We ran r²SCAN+rVV10 on TiNiSn (110)/GaSb (110) and found that its work of separation per unit area is 2.47 J/m^2, its shortest interatomic distance across the interface is 2.50 Å and its interface dipole potential step ΔV is 0.09 eV. When Ni2In3 (01-11)/FeCo (110) is calculated with r²SCAN+rVV10, the work of separation per unit area is 2.77 J/m^2, the shortest interatomic distance across the interface is 2.32 Å and the work function of Ni2In3 minus that of FeCo is -0.709 eV. When NiTe2 (0001)/Rb2PtCl6 (111) is calculated with r²SCAN+rVV10 (remark: this method failed a lab check: work of separation), the work of separation per unit area is 0.27 J/m^2. We ran r²SCAN+rVV10 on Y2BiO2 (001)/PbS (100) (remark: this method failed a lab check: work of separation) and found that its work of separation per unit area is 2.12 J/m^2. When Al (110)/rhombohedral InSe (0001) is calculated with r²SCAN+rVV10 (remark: this method failed a lab check: work of separation), the work of separation per unit area is 0.325 J/m^2. When hexagonal Si3N4 (10-10)/MgSe (100) is calculated with r²SCAN+rVV10, the work of separation per unit area is 1.63 J/m^2, the shortest interatomic distance across the interface is 2.00 Å and the interface dipole potential step ΔV is 0.62 eV. When Pd (111) in contact with NaTaO3 (001) is calculated with r²SCAN+rVV10 (remark: this method failed a lab check: a work of adhesion's change between two substrates), the interface separation energy is 1.00 J/m^2, the work of adhesion W_ad (at most 2γ_metal) is 0.996 J/m^2 and the contact angle (CA) is 118 deg. We ran r²SCAN+rVV10 on Nd2O3 (0001)/Ag2O (100) and found that its work of separation per unit area is 1.25 J/m^2, its shortest interatomic distance across the interface is 2.12 Å and its interface dipole potential step ΔV is 0.260 eV. We ran r²SCAN+rVV10 on InGaSb2 (100) [zincblende (110)]/CuInS2 (110) and found that its work of separation per unit area is 0.614 J/m^2, its shortest interatomic distance across the interface is 2.55 Å and its interface dipole potential step ΔV is -0.354 eV. When Ba2BiSbO6 (10-11)/MgGeP2 (100) is calculated with r²SCAN+rVV10, the work of separation per unit area is 0.98 J/m^2, the shortest interatomic distance across the interface is 1.62 Å and the interface dipole potential step ΔV is -2.36 eV. We ran r²SCAN+rVV10 on Li3N (10-10)/Li2S (110), coincidence cell 2 and found that its work of separation per unit area is 0.651 J/m^2, its shortest interatomic distance across the interface is 2.00 Å and its interface dipole potential step ΔV is -0.379 eV. We ran r²SCAN+rVV10 on β-W (110)/HgIn (01-12) and found that its work of separation per unit area is 2.94 J/m^2, its shortest interatomic distance across the interface is 2.82 Å and its work function of W minus that of HgIn is 0.819 eV.